{"compound": "SrPb3I2Br6", "space_group": "C2/m", "method": "r2SCAN+rVV10", "field gradient Vzz (Sr) [×10²¹ V/m²]": -2.15, "field gradient's asymmetry (Sr)": 0.47, "quadrupole coupling size (Sr) [MHz]": 15.9, "highest NQR line (Sr) [MHz]": 2.60, "field gradient Vzz (I) [×10²¹ V/m²]": -26.4, "field gradient's asymmetry (I)": 0.99}
{"compound": "MnFeSi2", "space_group": "P4/mmm", "method": "DFT-r2SCAN", "field gradient Vzz (Si) [×10²¹ V/m²]": 0.00}
{"compound": "W6B4C", "space_group": "Pbam", "method": "DFT-r2SCAN", "field gradient Vzz (C) [×10²¹ V/m²]": 0.37, "field gradient's asymmetry (C)": 0.95}
{"compound": "H2TeCl6", "space_group": "C2/c", "method": "r2SCAN+rVV10", "field gradient Vzz (H) [×10²¹ V/m²]": 2.37, "field gradient's asymmetry (H)": 0.01, "quadrupole coupling size (H) [MHz]": 0.164, "highest NQR line (H) [MHz]": 0.123, "field gradient Vzz (Te) [×10²¹ V/m²]": -14.8, "field gradient's asymmetry (Te)": 0.02}
{"compound": "Rh3Si7", "space_group": "Im-3m", "method": "DFT-r2SCAN", "field gradient Vzz (Rh) [×10²¹ V/m²]": -1.59, "field gradient's asymmetry (Rh)": 0.00}
{"compound": "CaLuCuSe3", "space_group": "Cmcm", "method": "DFT-r2SCAN", "field gradient Vzz (Ca) [×10²¹ V/m²]": -1.34, "field gradient's asymmetry (Ca)": 0.71, "quadrupole coupling size (Ca) [MHz]": 1.32, "highest NQR line (Ca) [MHz]": 0.268, "field gradient Vzz (Lu) [×10²¹ V/m²]": 4.35, "field gradient's asymmetry (Lu)": 0.12}
{"compound": "BaRhP", "space_group": "Cmce", "method": "DFT-r2SCAN", "field gradient Vzz (Ba) [×10²¹ V/m²]": -4.06, "field gradient's asymmetry (Ba)": 0.27, "quadrupole coupling size (Ba) [MHz]": 23.2, "highest NQR line (Ba) [MHz]": 11.7, "field gradient Vzz (Rh) [×10²¹ V/m²]": 12.0, "field gradient's asymmetry (Rh)": 0.23}
{"compound": "BaEuAg2Se2F2", "space_group": "P4mm", "method": "DFT-r2SCAN", "field gradient Vzz (Eu) [×10²¹ V/m²]": 8.15, "field gradient's asymmetry (Eu)": 0.00, "quadrupole coupling size (Eu) [MHz]": 178, "highest NQR line (Eu) [MHz]": 53.4, "field gradient Vzz (F) [×10²¹ V/m²]": -1.49, "field gradient's asymmetry (F)": 0.72}
{"compound": "La8Ru2Ir3", "space_group": "C2/m", "method": "DFT-r2SCAN", "field gradient Vzz (Ru) [×10²¹ V/m²]": -5.62, "field gradient's asymmetry (Ru)": 0.02, "quadrupole coupling size (Ru) [MHz]": 62.5, "highest NQR line (Ru) [MHz]": 18.8}
{"compound": "Tl3Y3HfTe8", "space_group": "R-3m", "method": "r2SCAN+rVV10", "field gradient Vzz (Tl) [×10²¹ V/m²]": -4.71, "field gradient's asymmetry (Tl)": 0.34, "field gradient Vzz (Y) [×10²¹ V/m²]": -1.07, "field gradient's asymmetry (Y)": 0.36, "field gradient Vzz (Hf) [×10²¹ V/m²]": -4.29, "field gradient's asymmetry (Hf)": 0.00}
{"compound": "Fr2Th(AsO4)2", "space_group": "I41/amd", "method": "DFT-r2SCAN", "field gradient Vzz (As) [×10²¹ V/m²]": -1.78, "field gradient's asymmetry (As)": 0.69, "quadrupole coupling size (As) [MHz]": 13.4, "highest NQR line (As) [MHz]": 7.22}
{"compound": "Sr2Pt4SnBi3", "space_group": "P-4m2", "method": "r2SCAN+rVV10", "field gradient Vzz (Sr) [×10²¹ V/m²]": 0.56, "field gradient's asymmetry (Sr)": 0.53, "quadrupole coupling size (Sr) [MHz]": 4.15, "highest NQR line (Sr) [MHz]": 0.675, "field gradient Vzz (Sn) [×10²¹ V/m²]": -9.11, "field gradient's asymmetry (Sn)": 0.00}